r2SCAN+rVV10 gives a film of BiAlO₃ (11-20) on MgF₂ (100) a W_sep of 1.59 J/m² and a d_min (film–substrate) of 1.85 Å.
r2SCAN+rVV10 predicts that a film of Hf (0001) on ZrSe₃ (001) (remark: this method failed a lab check: work of separation) has a W_sep of 3.00 J/m².
r2SCAN+rVV10 predicts that a film of Zr (10-10) on ZrB₁₂ (100) has a W_sep of 5.28 J/m², a d_min (film–substrate) of 2.25 Å and a work function of Zr minus that of ZrB₁₂ of -1.03 eV.
r2SCAN+rVV10 gives a film of Ba₂ZnN₂ (001) on Ca₄P₂O (001) a W_sep of 0.79 J/m², a d_min (film–substrate) of 2.38 Å and an interfacial dipole shift of -1.80 eV.
r2SCAN+rVV10 predicts that a film of ZrSi (111) on Nb₃B₄ (001) has a W_sep of 3.73 J/m², a d_min (film–substrate) of 2.42 Å and a work function of ZrSi minus that of Nb₃B₄ of 0.14 eV.
r2SCAN+rVV10 gives a film of tetragonal MoO₂ (101) on YH₂ (111) a W_sep of 2.23 J/m² and a d_min (film–substrate) of 1.83 Å.
r2SCAN+rVV10 gives Fm-3m Co2MnAl(111) on P6422 TaSi2(0001) a W_sep of 4.73 J/m², a d_min (film–substrate) of 2.15 Å and a work function of Co₂MnAl minus that of TaSi₂ of -0.03 eV.
r2SCAN+rVV10 predicts that R-3m B6As(10-11) on P2/c GdTaO4(010) has a W_sep of 1.89 J/m², a d_min (film–substrate) of 1.45 Å and an interfacial dipole shift of 1.52 eV.
r2SCAN+rVV10 predicts that a film of cubic GaN (100) on RuTe₂ (100) has a W_sep of 2.44 J/m², a d_min (film–substrate) of 2.12 Å and an interfacial dipole shift of 2.12 eV.
r2SCAN+rVV10 gives a film of CoSi (110) on NiSb (10-10) a W_sep of 1.61 J/m², a d_min (film–substrate) of 2.25 Å and a work function of CoSi minus that of NiSb of 0.35 eV.
r2SCAN+rVV10 gives a film of Sr₂NBr (10-14) on Ge (110) a W_sep of 1.17 J/m², a d_min (film–substrate) of 1.91 Å and an interfacial dipole shift of -2.64 eV.
r2SCAN+rVV10 gives a film of LiZn (111) on Ge₄As₂Te₇ (0001) (remark: this method failed a lab check: work of separation) a W_sep of 0.955 J/m².
r2SCAN+rVV10 predicts that P63/mmc Re(0001) on Pca21 ZrO2(110) (remark: this method failed a lab check: work of separation) has a W_sep of 1.99 J/m².
r2SCAN+rVV10 gives a film of La₂SiO₅ (100) on NdNbO₄ (22-1) a W_sep of 1.86 J/m², a d_min (film–substrate) of 2.37 Å and an interfacial dipole shift of -1.84 eV.
r2SCAN+rVV10 gives a film of Sc₂Te₃ (001) on RbLaS₂ (10-14) a W_sep of 0.46 J/m², a d_min (film–substrate) of 2.50 Å and an interfacial dipole shift of 1.47 eV.
r2SCAN+rVV10 predicts that a film of α-W (100) on TaB (010) has a W_sep of 9.23 J/m², a d_min (film–substrate) of 2.46 Å and a work function of W minus that of TaB of -0.193 eV.